DFT results

Formula, Symmetry, Theory, Result
Zr3CuS, Cmcm, DFT-r2SCAN, Im ε_inter at ħω = 3 eV 10; Im ε_inter at ħω = 5 eV 7.5
ZrMo3B2C2, Amm2, DFT-r2SCAN, Im ε_inter at ħω = 0.5 eV 41; Im ε_inter at ħω = 0.75 eV 51; Im ε_inter at ħω = 1 eV 48; Im ε_inter at ħω = 1.25 eV 36; Im ε_inter at ħω = 1.5 eV 27; Im ε_inter at ħω = 2 eV 21
MgInGa4, Immm, DFT-r2SCAN, Im ε_inter at ħω = 0.5 eV 61; Im ε_inter at ħω = 0.75 eV 64; Im ε_inter at ħω = 1 eV 55; Im ε_inter at ħω = 1.25 eV 52; Im ε_inter at ħω = 1.5 eV 44; Im ε_inter at ħω = 2 eV 33
Ca3LaPt4, P4/mmm, DFT-r2SCAN, Im ε_inter at ħω = 3 eV 7.9; Im ε_inter at ħω = 5 eV 7.1
Ho2In, P63/mmc, DFT-r2SCAN, Im ε_inter at ħω = 0.5 eV 24; Im ε_inter at ħω = 0.75 eV 21; Im ε_inter at ħω = 1 eV 26; Im ε_inter at ħω = 1.25 eV 31; Im ε_inter at ħω = 1.5 eV 27; Im ε_inter at ħω = 2 eV 15
strontium hexaboride (SrB6), Pm-3m, DFT-r2SCAN, Im ε_inter at ħω = 3 eV 6.2; Im ε_inter at ħω = 5 eV 7.4
LaRh2GeP, P4/nmm, DFT-r2SCAN, Im ε_inter at ħω = 0.5 eV 55; Im ε_inter at ħω = 0.75 eV 37; Im ε_inter at ħω = 1 eV 38; Im ε_inter at ħω = 1.25 eV 29; Im ε_inter at ħω = 1.5 eV 18; Im ε_inter at ħω = 2 eV 12
Sr5Ca2Sn3N2, Cmmm, DFT-r2SCAN, Im ε_inter at ħω = 0.5 eV 8.5; Im ε_inter at ħω = 0.75 eV 3.6; Im ε_inter at ħω = 1 eV 4.9; Im ε_inter at ħω = 1.25 eV 10; Im ε_inter at ħω = 1.5 eV 13; Im ε_inter at ħω = 2 eV 11
TbCo2B2, I4/mmm, DFT-r2SCAN, Im ε_inter at ħω = 0.5 eV 19; Im ε_inter at ħω = 0.75 eV 19; Im ε_inter at ħω = 1 eV 30; Im ε_inter at ħω = 1.25 eV 26; Im ε_inter at ħω = 1.5 eV 18; Im ε_inter at ħω = 2 eV 16
Y3CBi, Pm-3m, DFT-r2SCAN, Im ε_inter at ħω = 0.5 eV 14; Im ε_inter at ħω = 0.75 eV 14; Im ε_inter at ħω = 1 eV 17; Im ε_inter at ħω = 1.25 eV 21; Im ε_inter at ħω = 1.5 eV 14; Im ε_inter at ħω = 2 eV 6.4
Ti4CN, P21/c, DFT-r2SCAN, Im ε_inter at ħω = 3 eV 13; Im ε_inter at ħω = 5 eV 7.7
Ti2SbN, P63/mmc, DFT-r2SCAN, Im ε_inter at ħω = 0.5 eV 26; Im ε_inter at ħω = 0.75 eV 39; Im ε_inter at ħω = 1 eV 52; Im ε_inter at ħω = 1.25 eV 35; Im ε_inter at ħω = 1.5 eV 26; Im ε_inter at ħω = 2 eV 18
ThTcAl, Pnma, DFT-r2SCAN, Im ε_inter at ħω = 3 eV 22; Im ε_inter at ħω = 5 eV 11
LaCuAsP, Imm2, DFT-r2SCAN, Im ε_inter at ħω = 3 eV 16; Im ε_inter at ħω = 5 eV 8.0
Nd2Ni2In, P4/mbm, DFT-r2SCAN, Im ε_inter at ħω = 0.5 eV 90; Im ε_inter at ħω = 0.75 eV 60; Im ε_inter at ħω = 1 eV 34; Im ε_inter at ħω = 1.25 eV 25; Im ε_inter at ħω = 1.5 eV 26; Im ε_inter at ħω = 2 eV 19
Hf2MnRh, Fm-3m, DFT-r2SCAN, Im ε_inter at ħω = 0.5 eV 62; Im ε_inter at ħω = 0.75 eV 41; Im ε_inter at ħω = 1 eV 33; Im ε_inter at ħω = 1.25 eV 34; Im ε_inter at ħω = 1.5 eV 30; Im ε_inter at ħω = 2 eV 24